Simulation summary

With r2SCAN+rVV10 shifted to the HSE06 gap, we obtain for Pa2I8Cl (C2/m) a long-wavelength refractive index of 2.33, an ion-clamped dielectric constant of 5.42, an index of refraction n for 589 nm light of 2.31, a long-wavelength birefringence of 0.653, a Δn at 589 nm of 0.555 and a direct absorption onset at α = 1 μm⁻¹ of 0.77 eV.
With r2SCAN+U, we obtain for rhombohedral Ni3PdO6 (#146) (for T = 600 K) a κ_ph ∥ a of 9.2 W m-1 K-1, a b-direction phonon thermal conductivity k_ph of 9.2 W m-1 K-1 and a κ_ph ∥ c of 8.1 W m-1 K-1.
Calculations on the (110) surface of MnRu2Sn (Fm-3m) (8.7 Å film) with GGA-PBEsol (remark: not the ground state) yield a surface energy of 2.07 J/m².
With r2SCAN+rVV10, we obtain for rhombohedral LiPu3Br8 (#166) a Fermi-level DOS including spin-orbit effects of 0.59 per eV per atom.
With r2SCAN with HSE06 band edges, we obtain for a molybdenum vacancy in trigonal LiInMo3O8 (#156) a (-1/-2) defect level above the top of the valence band of 1.92 eV and a (-1/-2) defect level below the bottom of the conduction band of 0.76 eV.
Calculations on monoclinic Cs2U3Se8 (#12) with r2SCAN+rVV10 yield a net magnetization of 0.15 μ_B/atom.
Calculations on tetragonal Li8CrMn2Si6F6 (#139) with r²SCAN yield a net magnetization of 0.00 μ_B/atom.
With r2SCAN+rVV10, we obtain for monoclinic BaPu4S8 (#12) a volume per atom of 32.0 A^3/atom.
With HSE, we obtain for hexagonal Sr5Mn3O12F (#176) a computed band-gap energy of 3.57 eV.
Calculations on Ag2CuSbS4 (I-42m) with r²SCAN yield an arithmetic mean of the phonon frequencies of 166 cm-1, a Debye temperature from the mean phonon frequency of 318 K, a widest phononic band gap of 48 cm-1, a ZPVE of 30.8 meV/atom and a c_v at 298 K of 0.351 kJ/(kg K).
Calculations on p-type carriers in trigonal BaCa2Sb2 (#164) with HSE06 with spin–orbit coupling yield a peak τ-scaled power factor σS²/τ at room temperature of 6.6 ×10¹⁰ W/(m K² s), a peak τ-scaled power factor σS²/τ at 600 K of 18 ×10¹⁰ W/(m K² s) and a peak τ-scaled power factor σS²/τ at 900 K of 26 ×10¹⁰ W/(m K² s).
With r²SCAN, we obtain for the (001) surface of Ti4GeSi3 (P21/m) (ending in Ti over Ge) a vacuum work function of 3.00 eV.
Calculations on cubic Cs2TlYbF6 (#225) with r²SCAN yield a computed min. direct gap of 1.02 eV and a computed E_g (with SOC) of 0.81 eV.
Calculations on orthorhombic La3AlTe6 (#36) with r2SCAN and r2SCAN+rVV10 yield an ion-clamped dielectric constant of 7.95, a vibrational part of the static dielectric constant of 5.65, an optical index n of 2.82, a refractive index anisotropy (Δn) of 0.076, a sub-bandgap reflectance of 0.227 and a high-frequency polarizability α_∞ of 59.7 Å³ per formula unit.
Calculations on p-type carriers in rhombohedral Mg4HgS5 (#160) with r2SCAN with spin–orbit coupling yield a Seebeck coefficient S at T = 900 K and doping concentration 1e+18 cm⁻³ of 659 μV K⁻¹, a Seebeck coefficient S at T = 900 K and doping concentration 1e+19 cm⁻³ of 460 μV K⁻¹, a Seebeck coefficient S at T = 900 K and doping concentration 1e+20 cm⁻³ of 262 μV K⁻¹ and a Seebeck coefficient S at T = 900 K and doping concentration 1e+21 cm⁻³ of 72 μV K⁻¹.
With r²SCAN, we obtain for the (100) facet of orthorhombic Sr7GeN6 (#60) (Sr-terminated, with Sr and N beneath) an outward shift δz of outer Sr atoms with respect to mid-slab of -1.41 Å.
With HSEsol, we obtain for Sn2O3 (P21/c) a volume per atom of 14.7 A^3/atom.
Calculations on a neutral tantalum-on-molybdenum antisite in orthorhombic Ta7Mo (#47) (32-atom supercell) with r²SCAN yield a density of states N(E) averaged over approximately E_F ± 0.4 eV of 1.151 states/eV per atom.
With r2SCAN with HSE06 band edges, we obtain for a scandium vacancy in half-Heusler ScPtSb (growth conditions most conducive to defect formation) (remark: further charges may be stable) a defect formation energy at mid-gap of 0.22 eV.
Calculations on tetragonal Ag2MgSiSe4 (#121) with r2SCAN+rVV10 yield a calculated density of 4.89 g cm⁻³, an energy relative to competing phases of 55 meV/atom and a cohesive energy E_c of 3.55 eV/atom.
With r2SCAN+rVV10 with HSE06 band edges, we obtain for I4/mcm Ta5Si3(211) on C2/m As2Te3(001) (remark: this method failed a lab check: a barrier's change between two metals on one substrate) a φ_Bn of 0.131 eV and a φ_Bp of 0.535 eV.
With r²SCAN, we obtain for Hf3VIr12 (P4/mmm) a Fermi-level DOS including spin-orbit effects of 0.59 per eV per atom and an atomisation energy per atom including spin-orbit effects of 6.98 eV/atom.
Calculations on the (10-11) facet of trigonal SrNi2F6 (#162) (F-terminated, with F and Ni beneath) with r2SCAN+U yield an energy of filled surface states above the top of the valence band of 0.36 eV, a depth of empty surface states below the conduction band minimum of 0.42 eV and a directionally averaged tensile surface stress of 0.7 N/m.
Calculations on amorphous indium-arsenic-selenium (15 at.% In, 45 at.% As and 40 at.% Se) with r2SCAN+rVV10 (remark: a learned potential made the glass) yield an electronic dielectric constant of 10.4 and an ε_static of 18.1.